- P42/mnm TiO2(100) on Pnma Mg2SiO4(100): r2SCAN+rVV10 with HSE06 band edges Ev(TiO2) - Ev(Mg2SiO4) 0.768 eV, Ec(TiO2) - Ec(Mg2SiO4) -2.64 eV
- Dy2MgTiO6 (P21/c): r2SCAN+rVV10 lowest optical phonon frequency 85 cm-1, maximum phonon frequency ω_max at Γ (with NAC) 716 cm-1, combined spectral width of the hyperbolic regions 306 cm-1, lowest IR-active phonon frequency 108 cm-1
- FeSi-type OsSi, geometry optimized with r2SCAN: DD-r2SCANH calculated minimum direct energy gap 0.89 eV [experiment: band gap 0.34 eV (direct)]
- TaTe4I (P-1): r2SCAN+rVV10 theoretical density 6.93 g/cm3, E_hull (compound itself excluded from the hull) -8 meV/atom, cohesive energy Ec 3.62 eV/atom
- GdGa3O6 (R3), under uniaxial strain of +2.4% in the [0001] direction, other dimensions fixed: PET-OMat-S (machine-learned potential) lowest optical-branch frequency at the BZ center (negative for an imaginary mode) 117.5 cm-1
- Na2MgPdH6 (P4/mmm): r²SCAN formation energy from the elements -0.27 eV/atom
- Ga3AlN4 (P-43m), point defect N_Ga: r2SCAN with HSE06 band edges ZPL energy for hole capture by the 0 charge state 2.16 eV, Franck–Condon shift for hole capture at charge 0 1.20 eV, average vibrational quantum for hole capture by a center of charge 0 31 meV, lower-bound estimate of the Huang–Rhys parameter S for hole trapping in charge state 0 38.3, classical activation barrier to radiationless hole capture at a centre of charge 0 0.19 eV, luminescence band maximum for radiative capture of a hole by the defect with charge 0 0.96 eV
- Sc4PdGaAl2 (R-3m): r²SCAN absorption cross section per unit volume of a small sphere in water from 400 to 700 nm 16 μm²/μm³, absorption cross section per unit volume of a small sphere in water from 700 to 1350 nm 6.1 μm²/μm³
- AgIn2Te3At (Cm): r2SCAN+rVV10 V/N 36.5 Å3/atom
- Ti3CuN (P63/mmc): MS2 calculated energy band gap 0.00 eV
- C7H8O (P21): r2SCAN+rVV10 ratio of bulk modulus to shear modulus 1.83, longitudinal speed of sound 3.86 km s⁻¹, transverse acoustic velocity 2.17 km s⁻¹, average sound velocity 2.42 km s⁻¹, Debye temperature θD 348 K, minimum lattice thermal conductivity κ_min 1.1 W/m·K
- NbCoRuZn (F-43m): r²SCAN (remark: The state that began with all its spins parallel has moments of quite other sizes, and lies 22 meV per spin above this order in r2SCAN, which is far less than in the model. So its spins don't follow the model, and none of these values can be relied on) Curie–Weiss temperature -338 K, spin-wave bandwidth 139 meV, maximum magnon velocity 67 km s⁻¹